Computed values

Hf7PdN8 [Cm, no. 8], closely spaced dopants by PBEsol (remark: doubtful) -> interaction energy of the pair (negative for attraction) -0.481 eV
CoMo2Sb2O10 [C2/c, no. 15] by r2SCAN+U -> theoretical gap slope with log volume 0.52 eV, log moment slope with log volume -0.01
PbMgSn2Br8 [P2/m, no. 10] by r2SCAN+rVV10 -> hole mass (at 21° from the normal to the ab plane) 0.41 m_e, hole mass (at 21° from a) 1.7 m_e, hole mass (along b) 2.3 m_e
Ti4ZnGa5 [P4/m, no. 83] by isotropic Eliashberg theory in r2SCAN -> superconducting temperature by isotropic Eliashberg theory in r2SCAN 0.0 K
Cd4SSe2Te [P3m1, no. 156] by PBEsol -> elastic constant C44 12.33 GPa, Poisson's ratio (Hill average) 0.368, longitudinal speed of sound in a polycrystal 3.526 km/s, transverse speed of sound in a polycrystal 1.609 km/s, elastic Debye temperature 176.4 K
BaO2 [Cmce, no. 64] by r2SCAN+SOC -> r2SCAN gap with the coupling 3.15 eV
Al0.8Tb0.2O0.91N0.39/4H-SiC interface by r2SCAN with hybrid band edges (remark: a learned potential made the glass; 4f levels left out) -> hole barrier 1.08 eV
MnNiZn2 [Fm-3m, no. 225] by r2SCAN+SOC -> spin magnetisation 0.87 T
monolayer MoSSe (S side down) on RuO2(110) by r2SCAN+rVV10 -> unrelaxed work of separation 0.414 J/m², spacing 2.34 Å, work function of the contact 5.46 eV, change of vacuum level on adding the sheet -0.758 eV
CsKGeBr4 [I4mm, no. 107] by r2SCAN+rVV10 -> mean electron effective mass 0.26 electron masses
BeZnGe2As4 [I-4] by HSE06 -> theoretical smallest direct gap 1.566 eV, hole mass (harmonic mean over directions) 0.169 m_e
chalcopyrite-type BeSiP2, Li_Be by r2SCAN with HSE06 band edges -> transition level above valence band (0/-1) 0.09 eV, transition level below conduction band (0/-1) 1.78 eV
BaMg9Au2 [I4_1/amd, no. 141] by r2SCAN -> colour CIELAB (L*) 87, colour CIELAB (a*) 2, colour CIELAB (b*) 0.00, colour CIELAB (C*) 2
rutile TiO2 [P4_2/mnm, no. 136], Al_Ti–H_i by HSE06 (remark: sensitive to the host's soft mode) -> net spin moment (charge +1) 1 μB, net spin moment (charge 0) 0 μB, net spin moment (charge -1) 1 μB
PuMnBe2H8 [P-31m] by r2SCAN -> hole mass (in the ab plane) 2.5 m_e, hole mass (along c) 5.0 m_e
Ag4Pd2GaAl [P-6m2] by HSE06 -> theoretical band gap 0.00 eV